{"formula": "EuCo2Ga3", "sg": "Cmcm", "xc": "r²SCAN", "C44 [GPa]": 68.1, "C55 [GPa]": 56.1, "C66 [GPa]": 36.0}